DFT results

Crystal; Space group; System; Theory; Result
Nb2SeS3Br4; Cm; freestanding sheet, number of layers: 3; PBE+D3(BJ); cleavage energy 0.30 J/m2
ZrHfSrBaO6; P4/mmm; superlattice with a 2 + 2 repeat; HSE06@PBE; theoretical band gap 5.17 eV
CaSnB2O6; P63/m; -; r²SCAN; net magnetic moment 0.00 μB/atom
calcite-type VBO3; R-3c; -; r²SCAN+U; "spin polarisation of a current along its best direction 0.0 %; largest altermagnetic splitting 0.00 eV; mean altermagnetic splitting 0.000 eV; lead of the best altermagnetic order over the best other -21.8 meV per magnetic atom"